Calculated properties

| Crystal | Space group | Method | Formation energy per atom [eV atom⁻¹] |
|---|---|---|---|
| Ca2Pd5Au12 | R-3m, #166 | DFT (r2SCAN) | -0.33 |